Simulation summary

r2SCAN+rVV10 predicts that Tl3Cr2USe6 [C2/m] has a hull distance of 19 meV/atom, a cohesive energy of 3.93 eV per atom, a density of states at the Fermi energy of 0.33 per eV per atom, a bare linear specific-heat coefficient γb of 9.4 mJ/(mol K²), a crystal density of 7.84 g/cm^3 and a DFT+SOC formation energy of -0.834 eV per atom.
PBEsol+DMFT gives a Ba2TmCu3O6(101) slab [P4/mmm] (3.6 Å film) a γ of 64.01 mJ/(mol K²).
DFT (r2SCAN) predicts that Ba2In7Al [P-4m2] has a hull distance of 17 meV/atom, a cohesive energy of 2.91 eV per atom, a density of states at the Fermi energy of 0.22 per eV per atom, a bare linear specific-heat coefficient γb of 5.2 mJ/(mol K²) and a crystal density of 6.23 g/cm^3.
DFT (r2SCAN) predicts that La4S7 [I-42m] has a hull distance of 75 meV/atom, a cohesive energy of 5.55 eV per atom, a density of states at the Fermi energy of 0.09 per eV per atom, a bare linear specific-heat coefficient γb of 2.3 mJ/(mol K²) and a crystal density of 4.80 g/cm^3.
r2SCAN+U predicts that CoHfF6 [R-3] has a constant-volume heat capacity at 50 K of 40.8 J/(mol K), a constant-volume heat capacity at 100 K of 92.8 J/(mol K), a constant-volume heat capacity at 200 K of 145.6 J/(mol K), a constant-volume heat capacity at 298 K of 168.8 J/(mol K), a constant-volume heat capacity at 600 K of 190.4 J/(mol K) and a constant-volume heat capacity at 1000 K of 196.0 J/(mol K).
DFT (r2SCAN) predicts that Pd8GaTe2 [C2/m] has a hull distance of 20 meV/atom, a cohesive energy of 4.01 eV per atom, a density of states at the Fermi energy of 0.37 per eV per atom, a bare linear specific-heat coefficient γb of 9.7 mJ/(mol K²), a crystal density of 10.67 g/cm^3 and a DFT+SOC formation energy of -0.349 eV per atom.
DFT (r2SCAN) predicts that amorphous FeSn (atomic ratio Fe:Sn = 74:26) (remark: a learned potential made the glass; some cells are partly ordered) has a S_vib at room temperature of 4.20 k_B per atom and a phonon zero-point energy of 30.4 meV/atom.
DFT (r2SCAN) gives B2CS [I-42d] a minimum optical phonon frequency ω_min at the Γ point (imaginary modes negative) of 403.5 cm^-1, a directionally averaged linear coefficient of thermal expansion (CTE) at room temperature of 3.355 ppm/°C, a linear thermal expansivity normal to the c-axis at room temperature of 3.792 ppm/°C, a linear expansion coefficient α∥c at room temperature of 2.481 ppm/°C, a thermodynamic Grüneisen parameter γth at room temperature of 0.939 and a Cp(300 K) of 50.20 J/(mol K).
DFT (r2SCAN) predicts that 2H beta-CuSCN has a constant-volume heat capacity at 50 K of 22.0 J/(mol K), a constant-volume heat capacity at 100 K of 44.4 J/(mol K), a constant-volume heat capacity at 200 K of 67.2 J/(mol K), a constant-volume heat capacity at 298 K of 77.2 J/(mol K), a constant-volume heat capacity at 600 K of 88.4 J/(mol K) and a constant-volume heat capacity at 1000 K of 93.6 J/(mol K).
PBEsol+DMFT gives the (110) surface of Pt4NiAu [P4/mmm] (7.8 Å film) a γ of 36.546 mJ/(mol K²).
DFT (r2SCAN) predicts that Ba2Pt6InSi [C2/m] has a hull distance of 61 meV/atom, a cohesive energy of 5.31 eV per atom, a density of states at the Fermi energy of 0.34 per eV per atom, a bare linear specific-heat coefficient γb of 8.0 mJ/(mol K²), a crystal density of 11.71 g/cm^3 and a DFT+SOC formation energy of -0.747 eV per atom.
DFT (r2SCAN) gives BaAg4In [F-43m] a hull distance of 63 meV/atom, a cohesive energy of 2.84 eV per atom, a density of states at the Fermi energy of 0.44 per eV per atom, a bare linear specific-heat coefficient γb of 6.30 mJ/(mol K²) and a crystal density of 8.34 g/cm^3.